crystal & space group & system & method & remark & result & experimental value \\
\hline
MnNi14As & P4/mmm & - & r2SCAN & - & E_hull 41 meV/atom; cohesive energy (E_coh) 4.51 eV/atom; Fermi-level density of states 1.20 per eV per atom; unrenormalized Sommerfeld coefficient γ0 45.1 mJ/(mol K²); mass density 9.09 g cm⁻³ & - \\
Au2InGaO6 & C2/c & - & r2SCAN & - & phonon entropy Sph(50 K) 19 J/(mol K); phonon entropy Sph(100 K) 62 J/(mol K); phonon entropy Sph(200 K) 147 J/(mol K); phonon entropy Sph(298 K) 216 J/(mol K); phonon entropy Sph(600 K) 366 J/(mol K); phonon entropy Sph(1000 K) 487 J/(mol K) & - \\
Ce4IrBr5 & C2/m & - & r2SCAN+U & - & E_hull 5 meV/atom; Fermi-level density of states 0.16 per eV per atom; unrenormalized Sommerfeld coefficient γ0 3.7 mJ/(mol K²); mass density 5.55 g cm⁻³ & - \\
indium tin gallium aluminum oxide glass (In0.5Sn0.27Ga0.14Al0.09O1.635) & - & - & r2SCAN+rVV10 & a learned potential made the glass & vibrational entropy (300 K) 2.48 k_B per atom; phonon zero-point energy 66.7 meV/atom & - \\
V6Ga7 & Cm & - & r2SCAN & - & E_hull 93 meV/atom; cohesive energy (E_coh) 3.89 eV/atom; Fermi-level density of states 0.49 per eV per atom; unrenormalized Sommerfeld coefficient γ0 15.1 mJ/(mol K²); mass density 6.96 g cm⁻³ & - \\
Ti3Se2Te4 & P-6m2 & - & PBEsol+DMFT & - & Sommerfeld coefficient 6.561 mJ/(mol K²) & - \\
Ti3RuCoCu & I4/mmm & biaxially strained by +1.5% in the (001) plane, cell otherwise fixed & PBEsol+DMFT & - & Sommerfeld coefficient 23.388 mJ/(mol K²) & - \\
Zr3CN2 & C2/c & - & r2SCAN & - & E_hull 0.0 meV/atom; cohesive energy (E_coh) 7.39 eV/atom; Fermi-level density of states 0.27 per eV per atom; unrenormalized Sommerfeld coefficient γ0 3.84 mJ/(mol K²); mass density 7.00 g cm⁻³ & - \\
NiAs-type TiS & - & - & PBEsol+DMFT & - & Sommerfeld coefficient 4.672 mJ/(mol K²) & - \\
TiZnAu & I4mm & - & PBEsol+DMFT & - & Sommerfeld coefficient 12.504 mJ/(mol K²) & - \\
V6C3N & R3 & - & PBEsol+DMFT & - & Sommerfeld coefficient 24.33 mJ/(mol K²) & - \\
Mn2Pd4SnSb & R-3m & - & r2SCAN & - & E_hull 29 meV/atom; cohesive energy (E_coh) 4.07 eV/atom; Fermi-level density of states 0.40 per eV per atom; unrenormalized Sommerfeld coefficient γ0 7.52 mJ/(mol K²); mass density 9.77 g cm⁻³; formation enthalpy with spin-orbit coupling -0.478 eV/atom & - \\
Zr3TiRh2 & P4/mmm & - & r2SCAN & - & E_hull 65 meV/atom; cohesive energy (E_coh) 6.00 eV/atom; Fermi-level density of states 0.72 per eV per atom; unrenormalized Sommerfeld coefficient γ0 10.20 mJ/(mol K²); mass density 7.88 g cm⁻³ & - \\
Ag2Zn4Ga & C2/m & - & r2SCAN & - & E_hull 70 meV/atom; cohesive energy (E_coh) 2.04 eV/atom; Fermi-level density of states 0.23 per eV per atom; unrenormalized Sommerfeld coefficient γ0 3.71 mJ/(mol K²); mass density 8.10 g cm⁻³ & - \\
hafnium barium silicon aluminum oxide glass (Hf0.44Ba0.27Si0.2Al0.09O1.685) & - & - & r2SCAN+rVV10 & a learned potential made the glass & vibrational entropy (300 K) 2.57 k_B per atom; phonon zero-point energy 71.5 meV/atom & - \\
amorphous Zr37Al34Ta29 oxide & - & - & r2SCAN+rVV10 & a learned potential made the glass & vibrational entropy (300 K) 2.10 k_B per atom; phonon zero-point energy 76.5 meV/atom & - \\
ScCdIn2 & P4/mmm & - & r2SCAN, harmonic, at constant volume & - & r²SCAN-calculated harmonic lattice heat capacity Cv at 298 K 96.8 J/(mol K) & - \\
Na2UTe2O10 & C2/m & - & r2SCAN & - & phonon entropy Sph(50 K) 27 J/(mol K); phonon entropy Sph(100 K) 90 J/(mol K); phonon entropy Sph(200 K) 219 J/(mol K); phonon entropy Sph(298 K) 322 J/(mol K); phonon entropy Sph(600 K) 546 J/(mol K); phonon entropy Sph(1000 K) 728 J/(mol K) & - \\
MgCuAs & P4/nmm & - & r2SCAN & - & phonon entropy Sph(50 K) 12.0 J/(mol K); phonon entropy Sph(100 K) 37.5 J/(mol K); phonon entropy Sph(200 K) 78.6 J/(mol K); phonon entropy Sph(298 K) 105.9 J/(mol K); phonon entropy Sph(600 K) 156.9 J/(mol K); phonon entropy Sph(1000 K) 194.7 J/(mol K) & - \\
Sr4Ti5Si4O22 & C2/m & - & r2SCAN & - & CV at 50 K 84 J/(mol K); CV at 100 K 242 J/(mol K); CV at 200 K 480 J/(mol K); CV at 298 K 620 J/(mol K); CV at 600 K 784 J/(mol K); CV at 1000 K 836 J/(mol K) & - \\
La2NiGa & P4/mmm & - & PBEsol+DMFT & - & Sommerfeld coefficient 7.956 mJ/(mol K²) & - \\
TiIn6 & Fm-3m & - & PBEsol+DMFT & - & Sommerfeld coefficient 12.019 mJ/(mol K²) & - \\
Ti4Zn5Ga2 & P2/m & - & r2SCAN & - & E_hull 109 meV/atom; cohesive energy (E_coh) 3.15 eV/atom; Fermi-level density of states 0.49 per eV per atom; unrenormalized Sommerfeld coefficient γ0 12.6 mJ/(mol K²); mass density 6.44 g cm⁻³ & - \\
PtNi4 & I4/m & - & PBEsol+DMFT & - & Sommerfeld coefficient 72.70 mJ/(mol K²) & - \\
Rh5Ni4 & I4/mmm & (001)-oriented surface, 5.5 Å slab & PBEsol+DMFT & - & Sommerfeld coefficient 84.879 mJ/(mol K²) & - \\
HoAuGe & P63mc & - & r2SCAN & 4f levels left out & E_hull 0.0 meV/atom; Fermi-level density of states 0.11 per eV per atom; unrenormalized Sommerfeld coefficient γ0 0.78 mJ/(mol K²); mass density 11.73 g cm⁻³; formation enthalpy with spin-orbit coupling -0.921 eV/atom & - \\
Mn2Au & I4/mmm & - & r2SCAN & - & E_hull 0.0 meV/atom; cohesive energy (E_coh) 3.64 eV/atom; Fermi-level density of states 0.24 per eV per atom; unrenormalized Sommerfeld coefficient γ0 1.74 mJ/(mol K²); mass density 10.88 g cm⁻³; formation enthalpy with spin-orbit coupling -0.364 eV/atom & - \\
HfCr2N & P4/nmm & - & PBEsol+DMFT & - & Sommerfeld coefficient 6.912 mJ/(mol K²) & - \\
CeIrSi3 & I4mm & - & r2SCAN & - & E_hull 0.0 meV/atom; cohesive energy (E_coh) 5.91 eV/atom; Fermi-level density of states 0.33 per eV per atom; unrenormalized Sommerfeld coefficient γ0 3.85 mJ/(mol K²); mass density 7.84 g cm⁻³; formation enthalpy with spin-orbit coupling -0.883 eV/atom & Sommerfeld coefficient 120 mJ/(mol K²) (approximate value) \\
Zr5In3Se & P63/mcm & - & r2SCAN & - & E_hull 0.0 meV/atom; cohesive energy (E_coh) 4.91 eV/atom; Fermi-level density of states 0.61 per eV per atom; unrenormalized Sommerfeld coefficient γ0 12.96 mJ/(mol K²); mass density 7.38 g cm⁻³ & - \\
Y2MgCu & P4/mmm & - & r2SCAN & - & E_hull 24 meV/atom; cohesive energy (E_coh) 3.61 eV/atom; Fermi-level density of states 0.64 per eV per atom; unrenormalized Sommerfeld coefficient γ0 6.08 mJ/(mol K²); mass density 4.51 g cm⁻³ & - \\
Ca6Mg3In & P21/m & - & r2SCAN & - & E_hull 52 meV/atom; cohesive energy (E_coh) 2.17 eV/atom; Fermi-level density of states 0.71 per eV per atom; unrenormalized Sommerfeld coefficient γ0 16.8 mJ/(mol K²); mass density 2.19 g cm⁻³ & - \\